Simulation summary

1. In2GeTe4 [I-4, no. 82], mobile holes (h⁺): r²SCAN + SOC (remark: The undoped crystal's own electrons and holes change the coefficient by 10 μV/K or more up to 10¹⁸ per cm³ at 600 K and up to 10¹⁹ at 900 K, and the second set's often at heavier doping and lower temperature too. Those values, of which some even have their sign reversed, hang on the gap, and on giving electrons and holes the same relaxation time. r2SCAN usually makes a gap too narrow. HSE06 gives these bands a gap of 0.99 eV) Seebeck coefficient at 300 K and a carrier concentration of 1e+18 cm⁻³ 606 μV/K, Seebeck coefficient at 300 K and a carrier concentration of 1e+19 cm⁻³ 410 μV/K, Seebeck coefficient at 300 K and a carrier concentration of 1e+20 cm⁻³ 228 μV/K, Seebeck coefficient at 300 K and a carrier concentration of 1e+21 cm⁻³ 67 μV/K
2. Hf7TiO16 [P1], electrons: HSE06 + SOC (remark: The electrons are so heavy that they may hop rather than move in bands, which the calculation assumes) Seebeck coefficient at 300 K and a carrier concentration of 1e+18 cm⁻³ -780 μV/K, Seebeck coefficient at 300 K and a carrier concentration of 1e+19 cm⁻³ -582 μV/K, Seebeck coefficient at 300 K and a carrier concentration of 1e+20 cm⁻³ -383 μV/K, Seebeck coefficient at 300 K and a carrier concentration of 1e+21 cm⁻³ -184 μV/K